{"formula": "PtCo2Si6", "sg": "I4/mmm", "xc": "GGA-PBE", "volume of the conventional unit cell [Å³]": 250.1, "number of formula units Z": 2}
{"formula": "WGd2O6", "sg": "Ccce", "xc": "r²SCAN", "volume of the unit cell [Å³]": 481.3, "number of atoms in the cell": 36, "volume per atom [Å³]": 13.37}
{"formula": "HfTi3O8", "sg": "P2", "xc": "r²SCAN", "cell volume V [Å³]": 128.6, "number of formula units Z": 1}
{"formula": "ordered In0.5Ga0.25Al0.25As", "sg": "P3m1", "xc": "GGA-PBEsol", "cell volume V (8 atoms) [Å³]": 208.9, "volume per atom [Å³]": 26.11}